Computed values

compound  space group  system  method  remark  result  measured
Ca₄Se₂BrCl₃  Cm, #8  -  r²SCAN  -  hole mass (harmonic mean over directions) 0.859 m_e  -
H3CdSBr3  P1  -  HLE16  doubtful  hole mass (harmonic mean over directions) 2.194 m_e  -
At₂Cl  C2, #5  -  DFT-LDA  doubtful  hole mass (harmonic mean over directions) 1.218 m_e  -
BeGePAs  I2₁2₁2₁, #24  -  HSE03  -  hole mass (harmonic mean over directions) 0.246 m_e; shear modulus (Hill average) 64.39 GPa; Young's modulus (Hill average) 153.9 GPa; highest zone-centre vibration of the computed cell 581.0 cm⁻¹; Poisson's ratio (Hill average) 0.195; longitudinal speed of sound in a polycrystal 6.369 km/s  -
CdB₂O₄ (cadmium metaborate)  I4/m, #87  -1.2% [001] uniaxial strain  DFT-LDA  -  hole mass (harmonic mean over directions) 1.391 m_e; energy relative to the unstrained cell 1.856 meV/atom; uniaxial stress, positive in tension -5.274 GPa  -
Hf₃Si₃N₈  C2, #5  -  r²SCAN  doubtful  hole mass (harmonic mean over directions) 3.547 m_e  -
YCuGeS₄  I4̄, #82  -  DFT-LDA  -  hole mass (harmonic mean over directions) 1.269 m_e  -
Li₃PSe₄ (lithium tetraselenophosphate)  P4̄3m, #215  -  GGA-PBEsol  -  hole mass (harmonic mean over directions) 1.658 m_e; shear modulus (Hill average) 4.43 GPa; Young's modulus (Hill average) 11.47 GPa; elastic constant C11 21.27 GPa; elastic constant C12 3.27 GPa  -
AlGaSc₂N₄  I4̄, #82  -  r²SCAN  -  hole mass (harmonic mean over directions) 2.647 m_e  -
Zr₂HfSe₆  P3̄1c, #163  +2% (0001) biaxial strain, out-of-plane dimension fixed  r2SCAN+D3(BJ)  -  hole mass (harmonic mean over directions) 0.587 m_e; energy relative to the unstrained cell 8.630 meV/atom; mean in-plane stress, positive in tension 2.685 GPa  -
wurtzite ZnTe  P63mc  +3% biaxial strain in the (11-20) plane, other dimensions held  PBEsol+D3  -  hole mass (harmonic mean over directions) 0.209 m_e; energy relative to the unstrained cell 18.43 meV/atom; mean in-plane stress, positive in tension 3.244 GPa  unstrained ZnTe (F-43m): hole mass 0.6 m_e (300 K)
cubic perovskite thallium manganese trichloride  Pm3̄m, #221  -  GGA-PBEsol  -  hole mass (harmonic mean over directions) 1.010 m_e; largest spin moment on one atom 4.261 μB  TlMnCl3 (phase not stated): ordered moment 4.7 μB (for Mn, 77 K)
Ag₂HgBr₄ (silver tetrabromomercurate(II))  I4̄, #82  -  SCAN+rVV10  -  hole mass (harmonic mean over directions) 0.688 m_e  -
Zn2Ga3AlO8  R-3m  -  GGA-PBEsol  -  hole mass (harmonic mean over directions) 1.876 m_e; shear modulus (Hill average) 86.82 GPa; Young's modulus (Hill average) 226.1 GPa; elastic constant C11 329.0 GPa; elastic constant C12 137.2 GPa  -
Rb2PbBr4  C2/m  -  GGA-PBEsol  -  hole mass (harmonic mean over directions) 1.493 m_e  -
Sr₆TeS₄Se  C2/m, #12  at 1.5 gigapascals  SCAN  -  hole mass (harmonic mean over directions) 0.532 m_e  -
C14H10  P21  at 3 GPa  SOGGA  -  hole mass (harmonic mean over directions) 1.671 m_e  -
RbSbF₄  C2, #5  -  mBJ  doubtful  hole mass (harmonic mean over directions) 4.913 m_e  -
CdCa₃O₄  R3̄m, #166  -  r²SCAN  -  hole mass (harmonic mean over directions) 0.870 m_e  -
Pb₂Hg₃Cs₂S₈  P1̄, #2  -  r2SCAN+rVV10  -  hole mass (harmonic mean over directions) 1.371 m_e  -
Zn₂PbO₃  Immm, #71  -  r²SCAN  doubtful  hole mass (harmonic mean over directions) 0.939 m_e  -
BiSbSe₃  P1̄, #2  -  GGA-PBEsol  doubtful  hole mass (harmonic mean over directions) 0.244 m_e  -
ZnCa₂O₃  C2/m, #12  -  r²SCAN  doubtful  hole mass (harmonic mean over directions) 1.634 m_e  -
anti-Ruddlesden–Popper Ca₄As₂O  I4/mmm, #139  biaxially strained by +1.5% in the (100) plane  GGA-PBEsol  -  hole mass (harmonic mean over directions) 0.303 m_e; energy relative to the unstrained cell 4.155 meV/atom; mean in-plane stress, positive in tension 2.042 GPa  -
AlGaPAs  P3m1, #156  biaxially strained by +1.5% in the (0001) plane  PBEsol+D3(BJ)  -  hole mass (harmonic mean over directions) 0.212 m_e; energy relative to the unstrained cell 5.190 meV/atom; mean in-plane stress, positive in tension 2.638 GPa  -
ZnSnSSe  P3m1, #156  biaxially strained by +1% in the (0001) plane  LAK  -  hole mass (harmonic mean over directions) 0.446 m_e  -
C₅N₄  R3c, #161  biaxially strained by +3% in the (112̄0) plane  PBEsol+D3(BJ)  doubtful  hole mass (harmonic mean over directions) 3.515 m_e  -
SrLi₄As₂  R3̄m, #166  -  GGA-PBEsol  -  hole mass (harmonic mean over directions) 0.339 m_e; shear modulus (Hill average) 33.88 GPa; Young's modulus (Hill average) 79.05 GPa; elastic constant C11 97.09 GPa; elastic constant C12 16.62 GPa  -
Cd2Mg4S3Se3  P3m1  -  r²SCAN  -  hole mass (harmonic mean over directions) 0.497 m_e  -
HfCl4  P2/c  +1% biaxial strain in the (001) plane  SCAN  doubtful  hole mass (harmonic mean over directions) 1.764 m_e  -
CdLaAgF₆  P6̄, #174  -  HLE16  doubtful  hole mass (harmonic mean over directions) 7.327 m_e  -
MgRb₂Cl₂Br₂  I4/mmm, #139  -  DFT-LDA  -  hole mass (harmonic mean over directions) 1.614 m_e; shear modulus (Hill average) 9.85 GPa; Young's modulus (Hill average) 26.36 GPa; elastic constant C11 55.12 GPa; elastic constant C12 16.79 GPa  -